compound	space group	functional	remark	ΔEf [eV/atom]
monoclinic SnLiCsBr4Cl2	C2	SG4	doubtful: it includes the strain energy of another functional's geometry	-1.27